HSE06 hybrid DFT gives Cs2Pd3Se4 (space group Fmmm) a cell volume V (Z = 4) of 1090 Å³.
DFT (PBEsol) gives ZnGeTe2 (space group R-3m) a unit cell volume (hexagonal axes) of 287.4 Å³ and a number of atoms in the cell of 12.
r2SCAN meta-GGA gives Co3SnSi (space group Amm2) a conventional cell volume of 588.0 Å³ and a number of atoms in the cell of 40.
rev-vdW-DF2 predicts that MoW3O8F8 (space group Imm2) has a unit cell volume (40 atoms) of 519.2 Å³.
r2SCAN meta-GGA gives BeCd3SeTe3 (space group Pmm2) a volume of the conventional unit cell (Z = 1) of 241.1 Å³.
r2SCAN meta-GGA gives N3NaUZn (space group P21/m) a cell volume V (12 atoms) of 169.0 Å³.
r²SCAN+rVV10 predicts that Sr4Ca3PbS8 (space group R-3m) has a unit cell volume (hexagonal axes) of 1224 Å³ and a number of formula units Z of 3.
r2SCAN meta-GGA predicts that NiPTh (space group P4/nmm) has a volume of the conventional unit cell (6 atoms) of 109.9 Å³ and a volume per atom of 18.31 Å³.